Li₂YNpO₆ (#148) was studied in DFT-r2SCAN, where its unit cell volume (hexagonal axes) equals 375.3 Å³, its number of formula units Z equals 3 and its volume per atom equals 12.51 Å³.
CoRh₆Ga₅ (#71) was studied in DFT-r2SCAN, where its unit-cell volume equals 321.4 Å³ and its number of atoms in the cell equals 24.
Within DFT-PBE, RaPt (#221) is found to have a unit-cell volume of 61.26 Å³ and a number of atoms in the cell of 2.
Within HSE06+D3, cubic Laves phase LuAl₂ is found to have a unit cell volume (24 atoms) of 442.6 Å³ and a volume per atom of 18.44 Å³.
Within r2SCAN+rVV10, Li₂HfI₆ (#148) is found to have a unit cell volume (hexagonal axes, 27 atoms) of 918.3 Å³.
HfTaSnS₆ (#156) was studied in r2SCAN+D3(BJ), where its cell volume (Z = 1) equals 193.1 Å³.
Hf₃MoC₄ (#65) was studied in r2SCAN+rVV10, where its unit cell volume (Z = 2) equals 188.1 Å³.
Within DFT (LDA), ZrRu2Si (Fm-3m) is found to have a volume of the conventional unit cell of 227.9 Å³ and a number of formula units Z of 4.